Calculated properties

r2SCAN predicts that Sr5Ga6O14 (space group P21/c) has an elastic modulus c46 of 2.9 GPa.
r2SCAN predicts that YScAs (space group I4/mmm) has an elastic modulus c11 of 136 GPa, an elastic modulus c12 of 55.3 GPa, an elastic modulus c13 of 45.5 GPa, an elastic modulus c33 of 158 GPa, an elastic modulus c44 of 53.6 GPa and an elastic modulus c66 of 67.0 GPa.
r2SCAN gives Zn3Rh4Mo (space group P4/mmm, no. 123) an elastic modulus c11 of 330 GPa, an elastic modulus c12 of 125 GPa, an elastic modulus c13 of 195 GPa, an elastic modulus c33 of 261 GPa, an elastic modulus c44 of 95.7 GPa and an elastic modulus c66 of 63.6 GPa.
r2SCAN gives La3B4 (space group Immm, no. 71) an elastic modulus c44 of 18.7 GPa, an elastic modulus c55 of 7.6 GPa and an elastic modulus c66 of 36.3 GPa.
r2SCAN gives Y2GeO4(CO3) (space group P-1) an elastic modulus c45 of 11.6 GPa, an elastic modulus c46 of 7.9 GPa and an elastic modulus c56 of -0.1 GPa.
r2SCAN+U gives Tutton's salt Cs2Ni(SO4)2·6H2O an elastic modulus c11 of 42.6 GPa, an elastic modulus c12 of 20.4 GPa, an elastic modulus c13 of 25.6 GPa, an elastic modulus c22 of 48.5 GPa, an elastic modulus c23 of 15.3 GPa and an elastic modulus c33 of 44.3 GPa.
r2SCAN+rVV10 gives GaBa2Te4 (space group P21/m, no. 11) an elastic modulus c44 of 15.9 GPa, an elastic modulus c55 of 19.3 GPa, an elastic modulus c66 of 14.2 GPa, an elastic modulus c15 of -10.4 GPa, an elastic modulus c25 of 0.7 GPa and an elastic modulus c35 of 6.4 GPa.
r2SCAN predicts that GaMnAg2S4 (space group I-4, no. 82) has an elastic modulus c16 of -0.8 GPa.
r2SCAN gives Sn4Mn4Sm3 (space group Immm, no. 71) an elastic modulus c44 of 35.2 GPa, an elastic modulus c55 of 47.0 GPa and an elastic modulus c66 of 61.8 GPa.
r2SCAN gives CaSc4Al5 (space group P4/mmm) an elastic modulus c11 of 85.8 GPa, an elastic modulus c12 of 60.8 GPa, an elastic modulus c13 of 60.7 GPa, an elastic modulus c33 of 86.7 GPa, an elastic modulus c44 of 84.6 GPa and an elastic modulus c66 of 88.9 GPa.
r2SCAN predicts that Al2Ni5Ti (space group I4/mmm, no. 139) has an elastic modulus c11 of 276 GPa, an elastic modulus c12 of 124 GPa, an elastic modulus c13 of 174 GPa, an elastic modulus c33 of 230 GPa, an elastic modulus c44 of 143 GPa and an elastic modulus c66 of 119 GPa.
r2SCAN+rVV10 gives ZnAg2GeTe4 (space group I-42m, no. 121) an elastic modulus c11 of 59.3 GPa, an elastic modulus c12 of 41.5 GPa, an elastic modulus c13 of 42.4 GPa, an elastic modulus c33 of 65.8 GPa, an elastic modulus c44 of 20.5 GPa and an elastic modulus c66 of 21.7 GPa.